Simulation summary

Formula; Symmetry; Functional; Result
LaRh6Sb4; P-6m2; r²SCAN; "orbital-resolved DOS at E_F for La 5d (eV⁻¹ per La atom) 0.47; orbital-resolved DOS at E_F for La 4f (eV⁻¹ per La atom) 0.047; orbital-resolved DOS at E_F for Rh 4d (eV⁻¹ per Rh atom) 0.62; orbital-resolved DOS at E_F for Sb 5s (eV⁻¹ per Sb atom) 0.019; orbital-resolved DOS at E_F for Sb 5p (eV⁻¹ per Sb atom) 0.29"
NbAg2Zn3; P4/mmm; r²SCAN; "orbital-resolved DOS at E_F for Nb 4d (eV⁻¹ per Nb atom) 1.06; orbital-resolved DOS at E_F for Ag 4d (eV⁻¹ per Ag atom) 0.038; orbital-resolved DOS at E_F for Zn 3d (eV⁻¹ per Zn atom) 0.012"
La2Ru12As7; P-6; r²SCAN; "orbital-resolved DOS at E_F for La 5d (eV⁻¹ per La atom) 0.31; orbital-resolved DOS at E_F for La 4f (eV⁻¹ per La atom) 0.067; orbital-resolved DOS at E_F for Ru 4d (eV⁻¹ per Ru atom) 0.59; orbital-resolved DOS at E_F for As 4s (eV⁻¹ per As atom) 0.026; orbital-resolved DOS at E_F for As 4p (eV⁻¹ per As atom) 0.12"
Ta3NbZn8; P3m1; r²SCAN; "orbital-resolved DOS at E_F for Ta 5d (eV⁻¹ per Ta atom) 0.75; orbital-resolved DOS at E_F for Nb 4d (eV⁻¹ per Nb atom) 0.80; orbital-resolved DOS at E_F for Zn 3d (eV⁻¹ per Zn atom) 0.013"
Y3HfIr4; P4/mmm; r²SCAN; "orbital-resolved DOS at E_F for Y 4d (eV⁻¹ per Y atom) 0.19; orbital-resolved DOS at E_F for Hf 5d (eV⁻¹ per Hf atom) 0.38; orbital-resolved DOS at E_F for Ir 5d (eV⁻¹ per Ir atom) 0.38"
Ca3Zn; Pnma; r²SCAN; "orbital-resolved DOS at E_F for Ca 3d (eV⁻¹ per Ca atom) 0.76; orbital-resolved DOS at E_F for Zn 3d (eV⁻¹ per Zn atom) 0.004"
YPt2Ge; Pnma; r²SCAN; "orbital-resolved DOS at E_F for Y 4d (eV⁻¹ per Y atom) 0.40; orbital-resolved DOS at E_F for Pt 5d (eV⁻¹ per Pt atom) 0.16; orbital-resolved DOS at E_F for Ge 4s (eV⁻¹ per Ge atom) 0.029; orbital-resolved DOS at E_F for Ge 4p (eV⁻¹ per Ge atom) 0.27"
Y2Fe3Al; P6_3/mmc; r²SCAN; "orbital-resolved DOS at E_F for Y 4d (eV⁻¹ per Y atom) 0.54; orbital-resolved DOS at E_F for Fe 3d (eV⁻¹ per Fe atom) 0.61; orbital-resolved DOS at E_F for Al 3p (eV⁻¹ per Al atom) 0.41"
Sr2MgPt2Al; Ibam; r²SCAN; "orbital-resolved DOS at E_F for Sr 4d (eV⁻¹ per Sr atom) 0.48; orbital-resolved DOS at E_F for Pt 5d (eV⁻¹ per Pt atom) 0.19; orbital-resolved DOS at E_F for Al 3p (eV⁻¹ per Al atom) 0.73"
Ag3F; Pmm2; r²SCAN; "orbital-resolved DOS at E_F for Ag 4d (eV⁻¹ per Ag atom) 0.037; orbital-resolved DOS at E_F for F 2p (eV⁻¹ per F atom) 0.051"
ScRh2Si; Cmcm; r²SCAN; "orbital-resolved DOS at E_F for Sc 3d (eV⁻¹ per Sc atom) 0.37; orbital-resolved DOS at E_F for Rh 4d (eV⁻¹ per Rh atom) 0.41; orbital-resolved DOS at E_F for Si 3p (eV⁻¹ per Si atom) 0.24"
La2CuGe6; Amm2; r²SCAN; "orbital-resolved DOS at E_F for La 5d (eV⁻¹ per La atom) 0.34; orbital-resolved DOS at E_F for La 4f (eV⁻¹ per La atom) 0.069; orbital-resolved DOS at E_F for Cu 3d (eV⁻¹ per Cu atom) 0.080; orbital-resolved DOS at E_F for Ge 4s (eV⁻¹ per Ge atom) 0.025; orbital-resolved DOS at E_F for Ge 4p (eV⁻¹ per Ge atom) 0.22"
Sc2SnAs; Cmcm; r²SCAN; "orbital-resolved DOS at E_F for Sc 3d (eV⁻¹ per Sc atom) 0.54; orbital-resolved DOS at E_F for Sn 5s (eV⁻¹ per Sn atom) 0.006; orbital-resolved DOS at E_F for Sn 5p (eV⁻¹ per Sn atom) 0.30; orbital-resolved DOS at E_F for As 4s (eV⁻¹ per As atom) 0.00; orbital-resolved DOS at E_F for As 4p (eV⁻¹ per As atom) 0.038"
MoAlSi; P3212; r²SCAN; "orbital-resolved DOS at E_F for Mo 4d (eV⁻¹ per Mo atom) 1.27; orbital-resolved DOS at E_F for Al 3p (eV⁻¹ per Al atom) 0.15; orbital-resolved DOS at E_F for Si 3p (eV⁻¹ per Si atom) 0.11"
La4AuTeSe2; P2/m; r²SCAN+rVV10; "orbital-resolved DOS at E_F for La 5d (eV⁻¹ per La atom) 1.06; orbital-resolved DOS at E_F for La 4f (eV⁻¹ per La atom) 0.14; orbital-resolved DOS at E_F for Au 5d (eV⁻¹ per Au atom) 0.058; orbital-resolved DOS at E_F for Te 5s (eV⁻¹ per Te atom) 0.003; orbital-resolved DOS at E_F for Te 5p (eV⁻¹ per Te atom) 0.073; orbital-resolved DOS at E_F for Se 4p (eV⁻¹ per Se atom) 0.11"
Ca3Au7Si4; Imm2; r²SCAN; "orbital-resolved DOS at E_F for Ca 3d (eV⁻¹ per Ca atom) 0.28; orbital-resolved DOS at E_F for Au 5d (eV⁻¹ per Au atom) 0.097; orbital-resolved DOS at E_F for Si 3p (eV⁻¹ per Si atom) 0.39"